compound; symmetry; case; theory; remark; result
NaB2F7; P21; -; PBE; -; volume 17 Å³/atom
3R-silver indium oxide; -; -0.5% equibiaxial strain in (0001); SCAN; doubtful; hole conductivity effective mass (directional harmonic mean) 0.876 m_0
B1 Cr1 N1 Ti1; Cmcm; -; r2SCAN; -; heat of formation -1.2 eV/atom
LiMgBO3; P213; -; r2SCAN; -; heat of formation -2.6 eV/atom
Hg1 Sb2; P3̄m1; -; PBEsol with the coupling to phonons; -; Sommerfeld constant γ 4.31 mJ/(mol K²)
InGaAl2P4; Cm; -3% biaxial strain in the (001) plane; PBEsol; -; "hole conductivity effective mass (directional harmonic mean) 0.285 m_0; strain energy 17.85 meV per atom; average in-plane stress (σxx + σyy)/2 (tensile > 0) -4.487 GPa"
cubic zinc sulfide; -; uniaxial [111] strain of -2.4%; Stillinger-Weber (force field); -; "strain energy 2.532 meV per atom; stress along the uniaxial loading direction (positive for tension) -1.782 GPa"
Hf8 O32 Si7 Ti1; I4̄2m; gap: G0W0; the Bethe-Salpeter equation (on r²SCAN's bands); -; "Eb^BSE (lowest singlet exciton) 1.328 eV; ΔEST 236.3 meV"
Ga2 Pa1 Rh1; Cmcm; -; PBE; -; computed VBM–CBM gap 0.0 eV
Fr1 I4 Li1 Mg1; I222; -; HSE06; -; computed lowest direct bandgap 4.92 eV
CNCl (cyanogen chloride); Pmmn; -; r2SCAN; -; "principal EFG component Vzz at Cl 41.40 10²¹ V/m²; ηQ(Cl) 0.01; chlorine-35 nuclear quadrupole resonance (NQR) frequency 40.90 MHz; magnitude of the quadrupole coupling constant (QCC) of ³⁵Cl 81.79 MHz"
Co3Ga2Sn; Cmmm; -; r2SCAN; the magnetic order is undecided; "max. atomic moment 1.45 μ_B; saturation magnetisation μ_0M_s 0.00 T; magnitude of the spin polarization at the Fermi level 0.0 %; energy of the lowest non-ferromagnetic order relative to the ferromagnetic state -51 meV per magnetic atom"